## CrVO4-type titanium(III) orthophosphate
r2SCAN+U results
mean spins with what they induce (Ti): 1 μB

## CuMn₅Se₈ (space group F-43m)
r2SCAN results
net moment: 1.43 μB per atom

## Hf₃TiCN₃ (space group Pmmm)
PET-OMAD-S (machine-learned potential) results
energy of formation: -1.72 eV per atom

## KMnF4·H2O (space group C2/c)
r2SCAN+U results
nearest neighbours (O–H): 0.98 Å
nearest neighbours (H–F): 1.69 Å
nearest neighbours (Mn–F): 1.80 Å
nearest neighbours (K–F): 2.67 Å

## Sc₉C₂Bi₃ (space group P-3m1)
r2SCAN results
bulk modulus: 84 GPa

## CuFe4AlTe8 (space group P-42m)
PBEsol+DMFT results
remark: not the ground state
largest lasting moment of a d shell in the paramagnet: 2.335 μB
largest instantaneous moment of a d shell: 2.647 μB

## AgBiO₂ (110) surface (space group Aem2)
r2SCAN+rVV10 results
surface energy: 0.86 J/m²

## Ag₂GeSiS₄ (space group Pmn2₁)
r2SCAN results
electron mass (along c): 0.41 m_e
electron mass (along a): 0.69 m_e
electron mass (along b): 2.7 m_e

## Te_Ge substitutional defect at the interface between Al(001) and Ge(001), areal density 1.55 × 10¹⁴ cm⁻²
r2SCAN results
remark: a lone dopant may differ; an idealized interface; this method failed its lab check
energy relative to the main interface site (in place of Ge, in the interior of Ge): 1.56 eV
energy relative to the main interface site (in place of Ge, in the sixth atomic layer of Ge): 1.47 eV
energy relative to the main interface site (in place of Ge, in the third atomic layer of Ge): 0.85 eV
energy relative to the main interface site (in place of Ge, in the second atomic layer of Ge): 0.11 eV
energy relative to the main interface site (in place of Ge, in the first atomic layer of Ge): 0.00 eV
energy relative to the main interface site (in place of Al, in the interior of Al): 1.49 eV

## Sr₄CaAg₂ (space group P2₁/m)
r2SCAN results
plasma frequency: 2.40 eV
rms Fermi velocity: 3.12 ×10⁵ m/s
resistivity times mean free path: 29.1 ×10⁻¹⁶ Ω m²
lowest plasma frequency: 2.33 eV
highest plasma frequency: 2.45 eV
resistivity times mean free path along best axis: 27.8 ×10⁻¹⁶ Ω m²

## CaPuN₂ (space group R-3m)
r2SCAN results
volume: 15.1 Å³ per atom

## Sr3IrZn3 (space group Cmcm)
r2SCAN+rVV10 results
energy of formation: -0.23 eV per atom

## Ba2CoIr3Cu2 (space group Pm)
SevenNet-l3i5 (machine-learned potential) results
volume: 21.7 Å³ per atom

## RuRh₄Pt₅ (space group P4/mmm)
r2SCAN results
mean Bader basin volume (Ru): 13.0 Å³
mean Bader basin volume (Rh): 13.5 Å³
mean Bader basin volume (Pt): 15.5 Å³

## Ta₃W₄Mo₂ (space group P-3m1)
r2SCAN results
shear modulus: 106 GPa
Young's modulus: 282 GPa
Poisson ratio: 0.33
density: 16.5 g/cm³
hydrostatic bulk modulus: 270 GPa
universal anisotropy index: 0.19

## SrₓBa₁₋ₓTiO₃ (x = 0.619) (space group Pm-3m), random-alloy phase
r2SCAN results
remark: The cell didn't keep the structure that is given, since the atoms of one kind of site moved 0.09 Å together, so its values are those of a distorted form
mean lengths of the given structures bonds (Sr–O): 2.78 Å
mean lengths of the given structures bonds (Ba–O): 2.82 Å

## chalcopyrite magnesium germanium diarsenide
MACE-MPA-0 (machine-learned potential) results
volume: 25.6 Å³ per atom

## Ca₃Ge₀.₄₇₆Pb₀.₅₂₄O (space group Pm-3m), random-alloy phase
r2SCAN results
energy of formation: -1.75 eV per atom

## CoNi₄Pd₃ (space group Cmmm)
HSE06 results
density of states within about 0.2 eV of the Fermi level: 0.298 states/eV per atom
spin polarisation near the Fermi level: -35.69 %
largest spin moment on one atom: 2.406 μB

## GaN (gallium mononitride), (21-30) facet, top layer GaN, then GaN, from the bulk band edges
HSE06 results
surface electron affinity: 3.25 eV
expt.: GaN (wurtzite, P63mc): surface electron affinity 4.1 eV (298 K)

## Cs₄Zn₂PbGe (space group Amm2)
r2SCAN shifted to the HSE06 gap with spin–orbit coupling results
calculated onset above band gap: 0.37 eV
onset of direct absorption at 10 per μm: 1.42 eV
direct absorption at 589 nm: 39 per μm
efficiency of an ideal solar cell 0.5 μm thick by direct absorption: 18.5 %

## Ba₂CuO₂I (space group P2₁/m)
HSE06 results
calculated band gap: 3.92 eV

## Sr₄ZrTi₃O₁₂ (space group Pmmm)
r2SCAN results
electron density of states mass: 2.2 m_e
effective density of conduction states at 300 K: 8.4e+19 per cm³
distance to the next conduction band: 0.00 eV
hole mass: 2.3 m_e
hole density of states mass: 3.8 m_e
effective density of valence states at 300 K: 1.8e+20 per cm³

## Rb₂Pu₂HfS₆ (space group C2/m)
r2SCAN+rVV10 results
nearest neighbours (Hf–S): 2.57 Å
nearest neighbours (Pu–S): 2.78 Å
nearest neighbours (Rb–S): 3.29 Å

## AgCoRhF₆ (space group P312)
r2SCAN+U results
effective density of valence states at 300 K: 2.7e+20 per cm³
distance to the next valence band of its spin: 0.00 eV
distance to the valence top of the other spin: 0.08 eV

## NdUBr₆ (space group Amm2)
r2SCAN+rVV10 results
electron mass (along b): 0.45 m_e
electron mass (along c): 1.1 m_e
electron mass (along a): 1.4 m_e

## Pb₂PdBr₆ (space group P2₁/c), holes
HSE06 with spin–orbit coupling results
Seebeck coefficient at 900 K (doping 1e+18 per cm³): 743 μV/K
Seebeck coefficient at 900 K (doping 1e+19 per cm³): 545 μV/K
Seebeck coefficient at 900 K (doping 1e+20 per cm³): 347 μV/K
Seebeck coefficient at 900 K (doping 1e+21 per cm³): 151 μV/K

## GaMoO₃ (space group C2/c)
r2SCAN+U results
mean electron mass: 0.44 electron masses

## AuRuTe₄ (space group P2/m)
r2SCAN+rVV10 results
energy of formation: -0.17 eV per atom

## Ti₂NbPd (space group Fm-3m)
PBEsol results
lowest optical phonon at the zone centre (negative if imaginary): 184.8 cm⁻¹
electrons' mean free path at 300 K: 3.002 nm

## Ca₂Al₂Se₅ (space group P-3m1)
r2SCAN+rVV10 results
rms displacement at 298 K (Ca, c): 0.110 Å
rms displacement at 298 K (Ca, perpendicular to c): 0.101 Å
rms displacement at 298 K (Al, c): 0.105 Å
rms displacement at 298 K (Al, perpendicular to c): 0.103 Å
rms displacement at 298 K (Se, c): 0.103 Å
rms displacement at 298 K (Se, perpendicular to c): 0.105 Å

## TaPtCu (space group P-6m2)
HSE06 results
lowest optical phonon at the zone centre (negative if imaginary): 59.63 cm⁻¹